DFT results

formula	symmetry	case	theory	remark	result
Na3Pb2NpSe6	C2/m	-	r2SCAN+rVV10	-	sizes of spin moments (with spin-orbit coupling, Np) 2.80 μB; net spin moment (with spin-orbit coupling) 2.58 μB per formula unit
Au2O(SeO3)2	Pba2	Au vacancy, in equilibrium with the phases into which the crystal would decompose	r2SCAN+rVV10 with HSE06 band edges	further charges may be stable	formation energy with Fermi level at valence band top (charge +1) 2.08 eV; formation energy with Fermi level at valence band top (charge 0) 3.79 eV; formation energy with Fermi level at valence band top (charge -1) 4.68 eV; formation energy with Fermi level at valence band top (charge -2) 7.04 eV; formation energy with Fermi level at valence band top (charge -3) 10.33 eV